Calculated properties

I1 Te1 Zr1 (Pmn2_1, orthorhombic)
functional: r2SCAN+rVV10
magnetic moment: 0.05 μB per formula unit

TaNb2Pd2 (I4/mmm)
functional: r²SCAN
magnetic moment: 0.00 μB per formula unit